| Crystal | Symmetry | System | Functional | Remark | Result |
|---|---|---|---|---|---|
| C6H6CrN4S2 | P212121 | - | r²SCAN+rVV10 | - | nearest neighbours (C–H) 1.09 Å; nearest neighbours (C–N) 1.15 Å; nearest neighbours (C–S) 1.62 Å; nearest neighbours (Cr–N) 1.98 Å |
| K3Nb2AsSe11 | No. 9 | - | HSEsol | - | computed least direct gap 2.00 eV |
| BaCa3Au | No. 221 | - | r2SCAN meta-GGA | - | plasma frequency 2.80 eV; rms Fermi velocity 4.26 ×10⁵ m/s; resistivity times mean free path 28.2 ×10⁻¹⁶ Ω m²; spin polarisation of current 16 % |
| trigonal Ti2C | No. 166 | - | r2SCAN meta-GGA | - | permittivity at 633 nm (ε1) 0.20; permittivity at 633 nm (ε2) 14 |
| Rb2TcBrCl5 | I4mm | - | HSE06 hybrid DFT | - | computed least direct gap 3.15 eV |
| SmCo4B | No. 191 | - | r2SCAN meta-GGA | - | site moments without 4f moments (B) -0.08 μB |
| CsP2H3O6 | P-1 | neutral O vacancy (site 3 of 6), 24-atom cell | rMGGAC | - | computed widest gap near the Fermi level 4.815 eV; computed gap between filled and empty levels 4.815 eV |
| BaAu2SiSe2Te2 | No. 5 | lattice parameters set to BaAg2SiSe2Te2 values | HSE12s | - | lowest optical phonon at the zone centre (negative if imaginary) 26.80 cm⁻¹ |
| Na2BiGaBr6 | No. 146 | - | r²SCAN + SOC | - | valence spin splitting 12 meV; valence spin splitting coefficient α 0.30 eV Å; conduction spin splitting 99 meV; conduction spin splitting coefficient α 0.75 eV Å |
| Mg4AgAl | No. 97 | - | r2SCAN meta-GGA | - | mean Bader charge (Mg) 1.17 e; mean Bader charge (Ag) -2.81 e; mean Bader charge (Al) -1.88 e |
| Al3TiN4 | No. 221 | dilute Cu impurity | r2SCAN meta-GGA | it replaces Al; with a chemical potential of -2.23 eV for the replaced atom | heat of solution from its element -0.42 eV |
| BaSrTa2O7 | Immm | holes | r²SCAN + SOC | - | Seebeck coefficient at 300 K (doping 1e+18 per cm³) 659 μV/K; Seebeck coefficient at 300 K (doping 1e+19 per cm³) 461 μV/K; Seebeck coefficient at 300 K (doping 1e+20 per cm³) 262 μV/K; Seebeck coefficient at 300 K (doping 1e+21 per cm³) 76 μV/K |
| ordered Cd0.75Zn0.25O | No. 31 | small hole polaron | r2SCAN meta-GGA | no self-trapped carrier was found | trapping energy 0.00 eV |
| LiTiIrSn | No. 216 | - | HSE06 hybrid DFT | - | median energy of the optical transitions 4.288 eV |
| Ba2MgAl2As4 | C2/m | - | r²SCAN+rVV10 shifted to the HSE06 gap | - | computed onset above band gap 0.56 eV; onset of direct absorption at 10 per μm 2.14 eV; direct absorption at 589 nm 7.2 per μm; efficiency of an ideal solar cell 0.5 μm thick by direct absorption 16.0 % |
| MgIn2Te4 | No. 166 | - | r²SCAN+rVV10 | - | elastic constant (C11) 56.7 GPa; elastic constant (C12) 24.6 GPa; elastic constant (C13) 12.1 GPa; elastic constant (C33) 42.3 GPa; elastic constant (C44) 9.3 GPa; elastic constant (C14) -2.0 GPa |
| C7H15NO4 | No. 4 | - | r²SCAN+rVV10 | - | bulk over shear modulus 2.36; longitudinal sound speed 4.63 km/s; transverse sound speed 2.41 km/s; mean sound speed 2.69 km/s; Debye temperature 412 K; minimum lattice thermal conductivity 1.4 W/(m K) |
| La5ZnSn2 | No. 140 | - | r2SCAN meta-GGA | - | magnetisation 0.048 T; spin polarisation at Fermi level 17 % |
| Tl3IF2 | No. 11 | - | r²SCAN+rVV10 | - | electron density of states mass 0.88 m_e; effective density of conduction states at 300 K 2.1e+19 per cm³; distance to the next conduction band 0.18 eV; hole mass 0.84 m_e; hole density of states mass 1.1 m_e; effective density of valence states at 300 K 2.9e+19 per cm³ |
| MnMoF6 | No. 2 | - | r²SCAN+U | - | hole mass (along [11−1]) 2.4 m_e; hole mass (at 8° from [1−1−1]) 21 m_e; hole mass (at 11° from [1−11]) 30 m_e |
| AlB2-type YSi2(10-11)/Cu2ZnGeS4(001) interface | - | - | r²SCAN+rVV10 | - | shortest distance across 2.29 Å; interface dipole -0.266 eV |
| PdZrTe2 | No. 156 | - | r²SCAN+rVV10 | - | electrons per atom (filled shells, Pd 4d) 9.2; band centre from the valence band top (filled shells, Pd 4d) -4.32 eV; electrons per atom (filled shells, Zr 4d) 2.8; band centre from the valence band top (filled shells, Zr 4d) -3.22 eV; electrons per atom (filled shells, Te 5s) 1.8; band centre from the valence band top (filled shells, Te 5s) -11.85 eV |
| Co3Ni | No. 221 | - | r2SCAN meta-GGA | - | unscreened plasma energy of free electrons 7.22 eV; lowest plasmon 11.94 eV; plasmonic quality −ε1/ε2 at 633 nm 0.56; sunlight absorbed by an opaque piece 29 %; daylight through a 10 nm film 24 %; mean interband ε2 from 800 to 2500 nm 35 |
| Sr2MgNbO6 | No. 12 | biaxially strained by +1.5% in the (001) plane | DFT (PBEsol) | - | volume 12.9 Å³/atom |